Simulation summary

trigonal In₆Cu₃Co in P3m1 by r²SCAN -> C11 130 GPa, C12 79.4 GPa, C13 49.5 GPa, C33 189 GPa, C44 41.2 GPa, C14 5.7 GPa
V3WMo8 in Immm by r²SCAN -> ρλ figure of merit along the worst transport axis 8.58 ×10⁻¹⁶ Ω m²
orthorhombic CuNi₂Ti in Pmmn by r²SCAN -> bare plasma frequency ωpl 4.20 eV, Fermi velocity vF (rms) 3.97 ×10⁵ m/s, figure of merit ρ0λ 11.8 ×10⁻¹⁶ Ω m², ωp,min 3.08 eV, maximum plasma frequency 4.81 eV, product of bulk resistivity and mean free path (ρ0λ) along the optimal axis 9.27 ×10⁻¹⁶ Ω m²
orthorhombic HgCu₂SiS₄ in Pmn2₁ by r2SCAN+rVV10 -> Wulff-averaged surface energy 0.49 J m⁻², 5 nm particle formation energy -0.416 eV atom⁻¹